Computed values

* Fe3Pd3Pt2 (space group Pmmm, no. 47): HSE06 calculated electronic band gap 0.00 eV
* cubic Laves phase SrPd2 (space group Fd-3m), (100) surface, ending in half a plane of Pd over Sr: r2SCAN work function 3.13 eV
* Sr2Pd3CuAl4 (space group P-4m2, no. 115): r2SCAN ΔEf -0.63 eV/atom
* Ni7Ge2Si (space group I4/mmm): N12 (remark: doubtful: it includes the strain energy of another functional's geometry) ΔEf -0.40 eV/atom
* Co(PF6)2 (space group P-1): r²SCAN+U+rVV10 EFG Vzz (Co) 8.66 ×10²¹ V/m², (Vxx − Vyy)/Vzz at the Co site 0.25, magnitude of e²qQ/h at the Co site 87.9 MHz, highest Co NQR frequency 18.7 MHz, EFG Vzz (P) 1.33 ×10²¹ V/m², (Vxx − Vyy)/Vzz at the P site 0.18
* CoMn2O6 (space group C2/m, no. 12), temperature: 600 K: r²SCAN+U+rVV10 frequency ω at which the normalized cumulative κL of 100 nm grains reaches 50% 177 cm⁻¹, frequency ω at which the normalized cumulative κL of 100 nm grains reaches 90% 332 cm⁻¹
* SrLa2Bi9 (space group P4/mmm, no. 123): r²SCAN+rVV10 volume 31.1 Å³ per atom
* BaAlNbO5 (space group C2/c), holes: HSE06 with spin–orbit coupling peak thermoelectric power factor per relaxation time at room temperature 21 ×10¹⁰ W/(m K² s), peak thermoelectric power factor per relaxation time at 600 K 33 ×10¹⁰ W/(m K² s), peak thermoelectric power factor per relaxation time at 900 K 36 ×10¹⁰ W/(m K² s)
* Os on AlGaAs2(110): r2SCAN energy per unit interface area 1.96 J m⁻²
* SiMgCaOxNy glass (Si:Mg:Ca = 58:34:8, O:N = 76:24): r²SCAN+rVV10 (remark: a learned potential made the glass; this method failed its lab check; its conductivities tend to be low) harmonic Allen-Feldman heat conductivity at room temperature 1.06 W m⁻¹ K⁻¹, thermal diffusivity at room temperature 0.500 mm²/s
* RbK2OF (space group P21/m): HSE06 calculated Eg (direct) 2.61 eV, calculated band gap with SOC 2.61 eV
* TlLaTeSe (space group F-43m, no. 216): r²SCAN+rVV10 incompressibility 37 GPa
* Ba2NiPaS5 (space group Cmc21): r²SCAN+rVV10 largest sphere-integrated spin magnetisation 0.80 Bohr magnetons, stabilization energy of the best altermagnetic state over the best competing magnetic state -36 meV per magnetic atom
* FrRbAg2Po2 (space group P-3m1): HSE06 calculated Eg (direct) 0.43 eV, calculated band gap with SOC 0.00 eV
* HfZr2NiRh2In3 (space group Amm2, no. 38): r2SCAN incompressibility 146 GPa
* ZrAuCuIn (space group F-43m, no. 216): HSE06 ΔEf -0.40 eV/atom
* NbSbO5 (space group P4/nmm, no. 129), cell parameters taken from NbVO5: r2SCAN incompressibility 127 GPa
* CrPSe3 (space group C2/m): r²SCAN+rVV10 interlayer sliding barrier 2.87 meV/Å^2, sliding energy barrier (higher value if there are two interlayer gaps) 2.87 meV/Å^2
* Cu2CdGeSe2S2 (space group C2), F on S's site, in the growth that favours it most: r²SCAN with HSE06 band edges energy of formation for net charge +1 with the electron chemical potential at the VBM 0.57 eV, energy of formation for net charge -1 with the electron chemical potential at the VBM 2.25 eV
* Na2Mg(SO3)2·2H2O (space group P-1, no. 2): r²SCAN+rVV10 and r²SCAN electron Fröhlich parameter αe 3.56, stabilisation energy of the electron polaron 256 meV, conduction-band polaron mass 2.7 mₑ, Frohlich coupling strength for holes 14.5, mean LO phonon frequency ωLO 69 meV
* Li2Cu2PuS4 (space group C2/m, no. 12): r2SCAN m*_DOS (electrons) 8.0 mₑ, effective density of states in the conduction band at room temperature 5.7e+20 per cm³, separation between the lowest conduction band and the next one of the same spin 0.05 eV, exchange splitting between the conduction band minima of the two spin channels 1.47 eV, effective hole mass 1.4 mₑ, density of states effective mass of holes 2.9 mₑ
* Nb3Ru (space group Fm-3m), at 5 GPa: HSE06 calculated electronic band gap 0.00 eV
* In2AlBi3 (space group Cm): PET-OMAD-S (machine-learned potential) volume 27.9 Å³ per atom
* CsCaAt3 (space group P63/mmc, no. 194): PET-MAD-S 1.6 (machine-learned potential) ΔEf -1.74 eV/atom
* C14 LuMg2 (space group P63/mmc): r2SCAN interband contribution to ε2 at 0.5 eV 136, interband contribution to ε2 at 0.75 eV 64, interband contribution to ε2 at 1 eV 32, interband contribution to ε2 at 1.25 eV 16, interband contribution to ε2 at 1.5 eV 8.7, interband contribution to ε2 at 2 eV 7.8
* K2CuAuI6 (space group I4/mmm, no. 139): r²SCAN+rVV10 per-atom electron population of the occupied I(5p) states 5.4, DOS-weighted average of E − E_VBM over occupied I 5p states -1.95 eV
* Li4CoH6 (space group P4/mnc, no. 128): r2SCAN (remark: has imaginary modes; without LO-TO splitting) highest optical phonon frequency at Γ 1562 cm⁻¹
* BaSn2S5 (space group Pccn, no. 56), neutral vacant Sn site, μ_Sn at the Sn-rich limit: r²SCAN+rVV10 change in total magnetization 0.0 Bohr magnetons
* CaSn2S5 (space group Pmmn, no. 59), ultrathin sheet, 2-layer-thick film: optB88-vdW surface electron affinity χ 5.30 eV
* Cs4AuIBr2 (space group P2/m, no. 10): r²SCAN+rVV10 E above hull 66 meV/atom, cohesive energy 2.91 eV/atom, density 4.28 g/cm3, formation energy per atom including spin-orbit coupling -1.474 eV/atom
* La5Cu6 (space group Cmmm, no. 65): r2SCAN DOS at the Fermi level 0.74 per eV per atom
* CaEu2ReO6 (space group P21/c, no. 14): r2SCAN Bader volume averaged over Ca sites 10.9 Å3, Bader volume averaged over Eu sites 16.6 Å3, Bader volume averaged over Re sites 10.0 Å3, Bader volume averaged over O sites 13.3 Å3